First-principles data

Q: What does DFT-r2SCAN give for Dy3GaO6 [Cmc2_1]?
A: The low-frequency dielectric constant is 13.3.

Q: What does r2SCAN, of the electrons alone, at long wavelengths give for NaBaLuF6 [P312]?
A: The index of refraction is 1.423 and the optical birefringence is 0.001.

Q: What does r2SCAN+D3(BJ) give for La2GeI2 [R-3m]?
A: The Voigt–Reuss–Hill shear modulus is 14.15 GPa, the VRH Young's modulus is 35.37 GPa, the C11 is 61.08 GPa, the C12 is 16.40 GPa and the C13 is 10.77 GPa.

Task: estimate the DFT-PBEsol result for ordered GaSb0.25As0.75 [P-43m].
Answer: bulk modulus B 64 GPa